SrCm2F8 in #12
functional: r2SCAN
sizes of spin moments (with spin-orbit coupling, Cm): 6.26 μB

K2ReF6 in P-3m1
functional: r2SCAN
sizes of spin moments (with spin-orbit coupling, Re): 1.44 μB

Mn1 O4 Te1 in #65
functional: r²SCAN+U
sizes of spin moments (with spin-orbit coupling, Mn): 4.08 μB

TlMnBr4 in P-1
functional: r²SCAN+U+rVV10
sizes of spin moments (with spin-orbit coupling, Mn): 4.01 μB

Ba4 Ir2 O9 in #164
functional: r2SCAN
sizes of spin moments (with spin-orbit coupling, Ir): 0.73 μB
net spin moment (with spin-orbit coupling): 3.63 μB per formula unit

Cr2 O6 Sn1 Sr1 in #146
functional: r²SCAN+U
sizes of spin moments (with spin-orbit coupling, Cr): 2.41 μB

Hf2ZrCo4Si4 in Immm
functional: r2SCAN
sizes of spin moments (with spin-orbit coupling, Co): 0.59 μB
net spin moment (with spin-orbit coupling): 1.97 μB per formula unit

Fe8 W3 Zr1 in #156
functional: r2SCAN
sizes of spin moments (with spin-orbit coupling, Zr): 0.29 μB
net spin moment (with spin-orbit coupling): 19.71 μB per formula unit